Simulation summary

Q: What does r2SCAN+rVV10 give for C₂₄H₂₆N₂O₂Si₂ (P-1)?
A: The N 2p electron count per atom (filled states) is 3.6, the centroid of the occupied N 2p PDOS (E_VBM = 0) is -3.85 eV, the H 1s electron count per atom (filled states) is 0.6, the centroid of the occupied H 1s PDOS (E_VBM = 0) is -4.91 eV, the Si 3p electron count per atom (filled states) is 1.6 and the centroid of the occupied Si 3p PDOS (E_VBM = 0) is -3.64 eV.

Q: What does r2SCAN give for Ca₂MnN₃ (C2/c)?
A: The elastic tensor component C44 is 55.8 GPa, the elastic tensor component C55 is 44.4 GPa, the elastic tensor component C66 is 21.9 GPa, the elastic tensor component C15 is -15.9 GPa, the elastic tensor component C25 is -24.3 GPa and the elastic tensor component C35 is -7.6 GPa.

Task: estimate the r2SCAN result for SrRuIrAs₂ (I-4m2).
Answer: principal EFG component Vzz at the Sr site -3.63 ×10²¹ V/m², ηQ(Sr) 0.00, magnitude of CQ(Sr) 26.8 MHz, highest-frequency Sr NQR line 4.46 MHz and ηQ(Ru) 0.00

Task: estimate the r2SCAN result for Ti₂VB₆ (P6/mmm).
Answer: shear elastic modulus 261 GPa, E 592 GPa, Poisson's ratio 0.14, ρ_calc 4.73 g/cm3, bulk modulus (K) 268 GPa and elastic anisotropy index Aᵁ 0.14

Q: What does r2SCAN+SOC give for CaBi₄S₇ (Cm) (remark: The undoped crystal's own electrons and holes change the coefficient by 10 μV/K or more up to 10¹⁹ per cm³ at 900 K, and the second set's often at heavier doping and lower temperature too. Those values, of which some even have their sign reversed, hang on the gap, and on giving electrons and holes the same relaxation time. r2SCAN usually makes a gap too narrow. HSE06 gives these bands a gap of 1.00 eV)?
A: The 600 K conductivity-to-relaxation-time ratio (undoped) is 0.0034 ×10¹⁸ per Ω m s and the 900 K conductivity-to-relaxation-time ratio (undoped) is 0.071 ×10¹⁸ per Ω m s.

Q: What does r2SCAN+rVV10 give for C₆H₆BrNO (P2₁/c)?
A: The mean C Bader volume is 9.8 Å^3, the mean H Bader volume is 6.1 Å^3, the mean O Bader volume is 16.0 Å^3, the mean N Bader volume is 9.5 Å^3 and the mean Br Bader volume is 32.9 Å^3.

Q: What does r2SCAN+U give for K₂CoCr₄O₁₄·2H₂O (P-1)?
A: The average spin moment per Co atom including induced moments is 3 μ_B.

Q: What does r2SCAN give for Dy₂CuS (Cmcm) (remark: 4f moments left out)?
A: The magnetic moment is 0.00 μ_B/atom.

Task: estimate the r2SCAN result for Li₃LaAs₂ (0001) (P-3m1).
Answer: surface energy γ 0.58 J m-2

Task: estimate the rSCAN result for ordered Ba₀.₂₅Sr₀.₇₅S (Cmmm).
Answer: computed lowest direct band-gap energy E_dir 2.778 eV

Task: estimate the r2SCAN result for mu-Nb₆Co₇ (R-3m).
Answer: single-axis rms displacement u_rms (Nb, 298 K) 0.071 angstrom and single-axis rms displacement u_rms (Co, 298 K) 0.067 angstrom

Q: What does r2SCAN give for Ca2Au2In3Ga (Cm)?
A: The elastic tensor component C46 is -0.2 GPa.

Q: What does r2SCAN+U give for RbNpF₅ (C2/c)?
A: The E_hull is 80 meV atom⁻¹ and the ρ_calc is 4.05 g/cm3.

Q: What does r2SCAN+U give for Y₄CoCr₃O₁₂ (P-1) (temp. 600 K)?
A: The median mean free path of heat-carrying phonons is 28 nm, the median vg of heat-carrying phonons is 3.8 km s⁻¹ and the median lifetime of heat-carrying phonons is 6.3 ps.

Q: What does r2SCAN+rVV10 give for cubic CuIr₂S₄ (110)?
A: The surface energy γ is 1.29 J m-2.

Q: What does r2SCAN+U give for NiGeO₃ (R-3) (temp. 600 K)?
A: The wavenumber below which modes carry 50% of the heat in a polycrystal with 100 nm grains is 113 1/cm and the wavenumber below which modes carry 90% of the heat in a polycrystal with 100 nm grains is 253 1/cm.

Q: What does r2SCAN give for Cu₂BeGeS₄ (I-42m)?
A: The lattice thermal conductivity along the a axis at 300 K from the Boltzmann transport equation with r2SCAN is 9.48 W/m·K, the κph(300 K) parallel to b from the Peierls–Boltzmann equation at the r²SCAN level is 9.48 W/m·K, the lattice thermal conductivity κL in the c direction at 300 K from the phonon BTE with the r2SCAN functional is 8.62 W/m·K, the phonon mean free path at 50% cumulative lattice thermal conductivity at 300 K (BTE, r2SCAN) is 127.2 nm, the direction-averaged phonon thermal conductivity of the isotopically pure crystal at 300 K from the Boltzmann transport equation with r2SCAN is 9.33 W/m·K and the four-phonon (4ph) share of scattering among the phonons responsible for heat transport at 300 K from the Peierls–Boltzmann equation in r2SCAN is 11.5 %.

Q: What does PBEsol give for Co₂AlSi (Fm-3m) ((110) biaxial strain, ε = -0.8%)?
A: The computed band gap is 0.00 eV.

Task: estimate the r2SCAN+rVV10 result for K₃NpTi₂Te₆ (C2/m).
Answer: cohesion energy 3.86 eV per atom, ρ_calc 5.20 g/cm3 and formation enthalpy with spin-orbit coupling -1.129 eV per atom

Q: What does r2SCAN+U give for Mg3FeSi2O8 (Pmc21) (at 600 K)?
A: The frequency below which phonons contribute 50% of κL is 93 1/cm and the frequency below which phonons contribute 90% of κL is 260 1/cm.

Q: What does r2SCAN give for NbCrSi (P-62m)?
A: The principal EFG component Vzz at the Nb site is -3.39 ×10²¹ V/m², the ηQ(Nb) is 0.29, the magnitude of CQ(Nb) is 26.2 MHz, the highest-frequency Nb NQR line is 4.34 MHz, the principal EFG component Vzz at the Cr site is -1.74 ×10²¹ V/m² and the ηQ(Cr) is 0.24.

Task: estimate the r2SCAN+U+rVV10 result for TlMnTiCl6 (Cc).
Answer: spin splitting between the valence band edges 0.96 eV and spin splitting between the conduction band edges 0.63 eV

Q: What does r2SCAN give for ScNi2Si3 (I4/mmm)?
A: The axial strain εa (%) at a volume strain of 1% is 0.40 and the % change in c per 1% change in cell volume is 0.19.

Q: What does r2SCAN+rVV10 give for Ba₆PTe₂Br₃ (C2/m)?
A: The mean Ba Bader volume is 30.5 Å^3, the mean P Bader volume is 43.9 Å^3, the mean Te Bader volume is 52.9 Å^3 and the mean Br Bader volume is 41.7 Å^3.